Simulation summary

## orthorhombic GeS$_{2}$(010) slab (space group No. 43), 20.7 Å film
vdW-DF3-opt2 results
surface ionisation energy: 6.4 eV

## orthorhombic Ca$_{2}$BiMnO$_{6}$ (space group No. 36)
r2SCAN+U shifted to the HSE06 gap results
RI (long-wavelength limit): 2.05
optical permittivity ε$_{opt}$: 4.21
index of refraction at 589 nm: 2.13
Δn(λ → ∞): 0.101
optical anisotropy Δn (589 nm): 0.107
Abbe number V$_{d}$: 15